Calculations on La2Sc2BiSb (space group I4mm) with PET-OMat-S (machine-learned potential) yield a volume of the conventional unit cell of 354.8 Å³ and a number of formula units Z of 2.
Calculations on cubic LiTl3Cl6 (space group Fm-3m, cubic) with r2SCAN+rVV10 yield a volume of the unit cell of 1028 Å³, a number of formula units Z of 4 and a volume per atom of 25.70 Å³.
With GFN1-xTB (tight binding), we obtain for monoclinic InGa2P3 (space group Cc, monoclinic) a unit-cell volume (24 atoms) of 561.4 Å³.
With r2SCAN+D3(BJ)-ATM, we obtain for rhombohedral CdGa4Sb4Te (space group R3m, rhombohedral) a volume of the unit cell (hexagonal axes, 30 atoms) of 888.0 Å³.
With HSE06, we obtain for cubic ordered Sr0.25Ca0.75Po (space group Pm-3m, cubic) a unit cell volume of 290.8 Å³ and a number of atoms in the cell of 8.
With SevenNet-0 (machine-learned potential), we obtain for monoclinic Sc3Pd2Al2Ga2 (space group Pm, monoclinic) a volume of the conventional unit cell of 161.9 Å³ and a number of formula units Z of 1.
Calculations on monoclinic HfTi3Si2Ge2 (space group Pm, monoclinic) with PET-MAD-S 1.6 (machine-learned potential) yield a conventional cell volume of 127.7 Å³ and a number of formula units Z of 1.
Calculations on CsCo4Te4 (space group C2/m) with r2SCAN yield a unit cell volume (Z = 4) of 966.2 Å³.
Calculations on cubic strontium titanate (space group Pm-3m, cubic) with SevenNet-l3i5+D3(BJ) (machine-learned potential) yield a volume of the unit cell (5 atoms) of 60.08 Å³ and a volume per atom of 12.02 Å³.
Calculations on MnScInSe3 (space group P21/m) with r2SCAN+rVV10 yield a cell volume (Z = 2) of 304.8 Å³.
With PET-OMat-S (machine-learned potential), we obtain for Ca2MgZnN2I2 (space group Cmm2) a unit cell volume (16 atoms) of 406.8 Å³.
Calculations on Ba2YNbO6 (space group Fm-3m) with r2SCAN yield a unit cell volume of 605.3 Å³ and a number of atoms in the cell of 40.
Calculations on Li2SnO3 (space group C2/c) with SevenNet-0 (machine-learned potential) yield a unit-cell volume of 295.2 Å³ and a number of formula units Z of 4.
Calculations on cubic LaPt4Ag (space group F-43m, cubic) with r2SCAN yield a cell volume (24 atoms) of 445.4 Å³ and a volume per atom of 18.56 Å³.
Calculations on antiperovskite Ca3PbO (space group Pm-3m) with SG4 yield a volume of the conventional unit cell (5 atoms) of 111.7 Å³.
With r2SCAN, we obtain for hexagonal Al2GeC (space group P63/mmc, hexagonal) a cell volume of 104.8 Å³ and a number of formula units Z of 2.
With r2SCAN, we obtain for orthorhombic Ga4P2AsSb (space group Amm2, orthorhombic) a cell volume V of 366.2 Å³ and a number of formula units Z of 2.
Calculations on MgCd (space group Pm-3m) with LDA yield a unit cell volume of 38.96 Å³ and a number of formula units Z of 1.
With PET-OMat-S (machine-learned potential), we obtain for trigonal Ba3Mg5ZnSb6 (space group P31m, trigonal) a unit cell volume (Z = 1) of 489.4 Å³.
Calculations on orthorhombic trifluoroiodomethane (CIF3) (space group Cmc21, orthorhombic) with HSE06+D3 (remark: doubtful: two programs disagree under rev-vdW-DF2) yield a unit cell volume of 429.7 Å³ and a number of atoms in the cell of 20.
Calculations on monoclinic Y3ScGeBiTe2 (space group Pm, monoclinic) with HSE06 yield a unit cell volume (8 atoms) of 223.3 Å³ and a volume per atom of 27.91 Å³.
Calculations on Ga4BPAs4 (space group Imm2) with PET-OMAD-S (machine-learned potential) yield a unit cell volume of 401.7 Å³ and a number of formula units Z of 2.
With PET-OMat-S (machine-learned potential), we obtain for LiBaTlSb2 (space group I-4m2) a unit cell volume of 322.2 Å³, a number of formula units Z of 2 and a volume per atom of 32.22 Å³.
Calculations on baddeleyite-type TaNO with PBEsol yield a unit cell volume (Z = 4) of 126.9 Å³.